Simulation summary

Ga$_2$HfRh (#63) by r2SCAN → hyperbolic bandwidth 0.00 eV, average imaginary part of the interband relative permittivity (800–2500 nm) 25